DFT-PBEsol run on Br₂Cl₂CsGeRb in I4mm finished: elastic constant C13 = 10.14 GPa, elastic constant C33 = 39.72 GPa, elastic constant C44 = 3.80 GPa, Poisson's ratio (Hill average) = 0.328, longitudinal speed of sound in a polycrystal = 2.883 km/s, transverse speed of sound in a polycrystal = 1.459 km/s